Q: What does DFT-PBEsol give for yttrium thorium nitride (YThN2) in P4/mmm?
A: The conventional cell volume (4 atoms) is 62.91 Å³.